- TaNbP2 [P-6m2]: PBE volume of the conventional unit cell 63.94 Å³, number of formula units Z 1, volume per atom 15.98 Å³
- TiTaCr2C4 [R-3m]: PBEsol volume of the conventional unit cell (hexagonal axes) 223.3 Å³, number of atoms in the cell 24
- MgZnO₂ [P3m1]: PW91 volume of the conventional unit cell (4 atoms) 49.16 Å³, volume per atom 12.29 Å³
- Mn2Co3Ge [P-3m1]: r2SCAN volume of the conventional unit cell 68.94 Å³, number of atoms in the cell 6
- ZnSnPBi [I2₁2₁2₁]: PBEsol volume of the conventional unit cell 440.8 Å³, number of atoms in the cell 16, volume per atom 27.55 Å³
- Ti4TaAg3Al2 [P4mm]: PBEsol volume of the conventional unit cell 161.7 Å³, number of atoms in the cell 10, volume per atom 16.17 Å³
- Mo₄Se₄TeS₃ [Cm]: PET-OMAD-S+D3(BJ) (machine-learned potential) volume of the conventional unit cell (24 atoms) 440.5 Å³
- ZnSnS [P3m1]: r2SCAN volume of the conventional unit cell (Z = 1) 62.12 Å³
- Ca₃MoO₆ [P2₁/c]: r2SCAN volume of the conventional unit cell 255.6 Å³, number of formula units Z 2
- Mg₂HfTiO₆ [R3]: SevenNet-l3i5 (machine-learned potential) volume of the conventional unit cell (hexagonal axes) 330.6 Å³, number of atoms in the cell 30
- InGa₃Al₄As₈ [C2]: PET-MAD-S 1.6 (machine-learned potential) volume of the conventional unit cell 753.3 Å³, number of formula units Z 2, volume per atom 23.54 Å³
- CaTiF₆ [Fm-3m]: PBEsol volume of the conventional unit cell 556.1 Å³, number of atoms in the cell 32
- Li4Mg2ZnCdAs4 [I-42m]: r2SCAN volume of the conventional unit cell 460.4 Å³, number of atoms in the cell 24
- HgGa₂Se₂ [R-3m]: HSE06 (remark: doubtful: it relaxed to a cell whose proportions differ from the given one's by over 8%) volume of the conventional unit cell (hexagonal axes, 15 atoms) 445.2 Å³
- MgVN₂ [R-3m]: PBEsol volume of the conventional unit cell (hexagonal axes) 108.1 Å³, number of atoms in the cell 12
- Y₆Bi₁₇FeO₃₆ [P1]: r2SCAN volume of the conventional unit cell (Z = 1) 1025 Å³
- PtCoAl2 [P4/mmm]: PBEsol volume of the conventional unit cell (Z = 1) 51.34 Å³
- NaCl-type BaS: revPBE volume of the conventional unit cell (8 atoms) 273.4 Å³, volume per atom 34.17 Å³
- RbCdI₃ [P6₃mc]: LDA volume of the conventional unit cell 389.3 Å³, number of formula units Z 2
- NbSi3CGe3 [Pmm2]: PET-MAD-S 1.6 (machine-learned potential) volume of the conventional unit cell (Z = 1) 152.1 Å³, volume per atom 19.01 Å³
- RbK3Sn2I12 [P1]: PBEsol+D3(BJ) volume of the conventional unit cell 667.3 Å³, number of formula units Z 1
- Sr2PtO4 [Cmmm]: r2SCAN volume of the conventional unit cell 235.4 Å³, number of atoms in the cell 14
- V2GaN [P63/mmc]: r2SCAN volume of the conventional unit cell (8 atoms) 93.28 Å³
- MnW₂I₈ [C2/m]: r2SCAN+U+rVV10 volume of the conventional unit cell 808.5 Å³, number of atoms in the cell 22